Simulation summary

| formula | symmetry | theory | remark | magnetic moment per formula unit [μB] |
|---|---|---|---|---|
| ZnAuRhV | #119 | BEEF-vdW | another spin order may be lower | 1.38 |
| FeScPH | #129 | r2SCAN | - | 0.00 |
| CoNiCuAl | P4mm | PBEsol | another spin order may be lower | 1.71 |
| Ti4CN3 | R-3m | r²SCAN+rVV10 | - | 0.00 |
| L21 SnTiCo$_{2}$ | - | r2SCAN | - | 2.0 |
| Be$_{2}$Rh$_{2}$Ba | #139 | r2SCAN | - | 0.00 |
| NiCo | #166 | HISS | - | 3.0 |
| PdSiTeO$_{6}$ | #149 | r2SCAN | - | 0.00 |